{"compound": "VTiTaB3", "space_group": "Imm2", "method": "PET-OMat-S (machine-learned potential)", "unit cell volume [Å³]": 134.2, "number of formula units Z": 2}